First-principles data

ordered Hf0.25Zr0.75O2 (P1)
functional: DFT-r2SCAN
rms displacement along one axis at 0 K (Hf): 0.027 Å
rms displacement along one axis at 0 K (Zr): 0.031 Å
rms displacement along one axis at 0 K (O): 0.053 Å

Si (P2221)
functional: DFT-r2SCAN
r2SCAN gap without the coupling: 1.04 eV
experiment: Si (phase not stated): band gap = 1.12 eV (indirect, intrinsic)

rhodium tribromide (C2/m), nanosheet, 4 layers thick
functional: DFT (LDA)
surface electron affinity: 4.88 eV

Y6MgIn5 (Cmmm)
functional: DFT-r2SCAN
width of hyperbolic range: 0.00 eV
mean interband ε2 from 800 to 2500 nm: 27